Computed values

We ran r²SCAN on Hf4C3 in R-3m and found that its volume of the conventional unit cell (hexagonal axes, 21 atoms) is 298.4 Å³.
When Hf2Sn3S4Se6 in P3m1, No. 156 is calculated with rVV10, the cell volume V (15 atoms) is 379.4 Å³.
When Na2SnCl6 in Fm-3m, No. 225 is calculated with MACE-MPA-0 (machine-learned potential), the unit-cell volume (Z = 4) is 998.4 Å³ and the volume per atom is 27.73 Å³.
When Pt4Sn in I4/m, No. 87 is calculated with r²SCAN, the unit-cell volume (10 atoms) is 161.6 Å³.
When Zn2BeCd3Se6 in P3m1, No. 156 is calculated with PBEsol, the unit cell volume (12 atoms) is 291.6 Å³.
We ran LDA on TiNi2Al9 in P-1 and found that its unit cell volume is 167.5 Å³, its number of formula units Z is 1 and its volume per atom is 13.96 Å³.
We ran r2SCAN+rVV10 on Ti5AgSn3 in P63/mcm, No. 193 and found that its cell volume (Z = 2) is 329.6 Å³.
When L21 Ru2TiSn is calculated with r²SCAN, the unit cell volume (Z = 4) is 244.3 Å³ and the volume per atom is 15.27 Å³.
When Ca6AuN3Br2 in P-3m1 is calculated with r²SCAN, the cell volume V is 243.6 Å³, the number of atoms in the cell is 12 and the volume per atom is 20.30 Å³.
When V6Mo3TiCr2 in Immm, No. 71 is calculated with r2SCAN+rVV10, the cell volume V is 326.6 Å³ and the number of formula units Z is 2.
We ran r²SCAN on YLuNBi in P4/nmm and found that its unit-cell volume is 182.1 Å³, its number of atoms in the cell is 8 and its volume per atom is 22.77 Å³.
When BaHo2CuO5 in Pnma, No. 62 is calculated with r2SCAN+D4, the cell volume is 481.0 Å³ and the number of atoms in the cell is 36.
When ScInAl2N4 in R-3m, No. 166 is calculated with PET-OMAD-S (machine-learned potential), the cell volume V (hexagonal axes) is 241.3 Å³ and the number of formula units Z is 3.
When NbNiSi in F-43m, No. 216 is calculated with PET-OMat-S (machine-learned potential), the volume of the conventional unit cell (12 atoms) is 182.7 Å³.
We ran r2SCAN+rVV10 on Co5RuTe12 in C2/m and found that its volume of the conventional unit cell (Z = 2) is 838.8 Å³ and its volume per atom is 23.30 Å³.
When Ba2AuP in Fm-3m, No. 225 is calculated with PET-MAD-S 1.6 (machine-learned potential), the conventional cell volume (16 atoms) is 488.8 Å³ and the volume per atom is 30.55 Å³.
We ran r2SCAN+rVV10 on IrIn31Sb32 in Cm, No. 8 and found that its unit cell volume (128 atoms) is 4406 Å³.
We ran MS-PBEl on Ta2GeSi3 in Amm2, No. 38 and found that its volume of the conventional unit cell is 178.5 Å³, its number of formula units Z is 2 and its volume per atom is 14.88 Å³.
When Ni2AuSn in I4/mmm, No. 139 is calculated with PBEsol, the cell volume V (16 atoms) is 227.9 Å³.
We ran HSE06 on W3NbC4 in Cmm2, No. 35 and found that its volume of the unit cell (16 atoms) is 168.6 Å³.
We ran MACE-MPA-0 (machine-learned potential) on Ga2AlAs3 in I-4m2, No. 119 and found that its unit cell volume is 282.6 Å³ and its number of formula units Z is 2.
When Ta3W3Mo2 in Immm, No. 71 is calculated with r²SCAN, the cell volume (Z = 2) is 263.9 Å³.
We ran MACE-MPA-0 (machine-learned potential) on RuMo in R-3m, No. 166 and found that its cell volume V (hexagonal axes) is 89.59 Å³, its number of formula units Z is 3 and its volume per atom is 14.93 Å³.
When In2GaAsBi2 in Imm2, No. 44 is calculated with PBEsol, the unit-cell volume is 387.1 Å³ and the number of formula units Z is 2.